Simulation summary

r²SCAN+U gives FeCaO2Cl (C2/m) (T = 300 K) a frequency below which heat is carried (50%) of 69 cm-1 and a frequency below which heat is carried (90%) of 233 cm-1.

WC gives HgGeSe (11-20) (P3m1) (film thickness 3.9 Å) a surface ionization energy of 4.81 eV.

r²SCAN+rVV10 with HSE06 band edges gives the trigonal SrMg2As2(0001)/tetragonal Cu2ZnGeS4(001) interface a valence offset (film less substrate) of 0.64 eV and a conduction offset (film less substrate) of 0.84 eV.

DFT-r2SCAN predicts that a complex of a boron substitutional on magnesium and a nitrogen substitutional on oxygen in MgO has a binding energy (positive if they attract) (B_Mg(+1) + N_O(-1) → B_Mg–N_O(0)) of 2.19 eV and a binding energy (positive if they attract) (B_Mg(-1) + N_O(-1) → B_Mg–N_O(-2)) of 1.58 eV.